| Formula | Symmetry | System | Functional | Near-Fermi-level density of states (DOS, window half-width ≈ 0.2 eV) [states/eV per atom] | E$_{strain}$ [meV atom⁻¹] | Direction-averaged in-plane stress σ$_{ip}$ (positive for tension) [GPa] |
|---|---|---|---|---|---|---|
| NiPd2Sn4 | Cm | -3% biaxial strain in the (010) plane | GGA-PBEsol | 0.384 | 17.54 | -5.197 |